{"compound": "monoclinic Sr2AgIn3", "space_group": "Cm, no. 8", "method": "r²SCAN", "unit-cell volume [Å³]": 344.0, "number of atoms in the cell": 12, "volume per atom [Å³]": 28.67}
{"compound": "W5Cr", "space_group": "P4/mmm", "method": "GGA-PBEsol", "unit-cell volume (Z = 1) [Å³]": 89.97}
{"compound": "rhombohedral InAu3O2", "space_group": "R-3m, no. 166", "method": "PBE+D3(BJ)", "unit-cell volume (hexagonal axes, Z = 3) [Å³]": 351.4}
{"compound": "MgAl2S4", "space_group": "Pnma", "method": "r2SCANh", "unit-cell volume (Z = 4) [Å³]": 535.1, "volume per atom [Å³]": 19.11}
{"compound": "α-GeSe", "method": "PET-MAD (a learned potential that was trained on r2SCAN), at its own relaxed structure and not DFT's", "unit-cell volume (Z = 4) [Å³]": 198.5, "volume per atom [Å³]": 24.81}
{"compound": "Li47N11Te7", "space_group": "Cm", "method": "r²SCAN", "unit-cell volume (130 atoms) [Å³]": 1644}
{"compound": "trigonal In2AlP3", "space_group": "P3m1, no. 156", "method": "r2SCAN+rVV10", "unit-cell volume [Å³]": 142.3, "number of atoms in the cell": 6}
{"compound": "monoclinic KRa2ReO6", "space_group": "P2_1/c, no. 14", "method": "r²SCAN", "unit-cell volume (20 atoms) [Å³]": 335.2, "volume per atom [Å³]": 16.76}
{"compound": "cubic BaNbO3", "method": "TPSS", "unit-cell volume (Z = 1) [Å³]": 69.23}
{"compound": "AuGaS2", "space_group": "I-42d", "method": "PET-MAD-S 1.6 (machine-learned potential)", "unit-cell volume [Å³]": 337.7, "number of formula units Z": 4}
{"compound": "rhombohedral ordered Ga0.6Al0.4P0.4Sb0.6", "space_group": "R3m, no. 160", "method": "PET-OMat-S (machine-learned potential)", "unit-cell volume (hexagonal axes) [Å³]": 780.3, "number of atoms in the cell": 30}
{"compound": "Fr5HBr4", "space_group": "I4/m", "method": "PET-MAD-S 1.6 (machine-learned potential)", "unit-cell volume (20 atoms) [Å³]": 934.0, "volume per atom [Å³]": 46.70}
{"compound": "orthorhombic TlAgZrTe3", "space_group": "Cmc2_1, no. 36", "method": "r²SCAN", "unit-cell volume (Z = 4) [Å³]": 729.1}
{"compound": "monoclinic Cs2Pa(O2)F5", "space_group": "C2/c, no. 15", "method": "r2SCAN+rVV10", "unit-cell volume (40 atoms) [Å³]": 724.4, "volume per atom [Å³]": 18.11}
{"compound": "Mg4Si", "space_group": "P-421c", "method": "r²SCAN", "unit-cell volume [Å³]": 216.3, "number of formula units Z": 2}
{"compound": "Rb2Sn2O3", "space_group": "I213", "method": "r2SCAN+rVV10", "unit-cell volume [Å³]": 630.0, "number of atoms in the cell": 28}